Compound & Symmetry & Functional & Energy relative to competing phases [meV/atom] \\
\hline
LiAl$_{3}$O$_{8}$B$_{2}$ & P2$_{1}$/m, #11 & r2SCAN & 30 \\